Calculations on F2In2O5Sr3 (I4/mmm) with r2SCAN with spin–orbit coupling yield a valence spin splitting of 0.00 meV, a valence spin splitting coefficient α of 0.00 eV Å, a conduction spin splitting of 0.00 meV and a conduction spin splitting coefficient α of 0.00 eV Å.
With r2SCAN with spin–orbit coupling, we obtain for C12H11BrN2O (P-1) a valence spin splitting of 0.00 meV, a valence spin splitting coefficient α of 0.00 eV Å, a conduction spin splitting of 0.00 meV and a conduction spin splitting coefficient α of 0.00 eV Å.
With r2SCAN with spin–orbit coupling, we obtain for Cs2N12Zn (Pca21) a valence spin splitting of 2 meV and a conduction spin splitting of 0.00 meV.
Calculations on H3LiO5S (Pna21) with r2SCAN with spin–orbit coupling yield a valence spin splitting of 0.00 meV and a conduction spin splitting of 0.00 meV.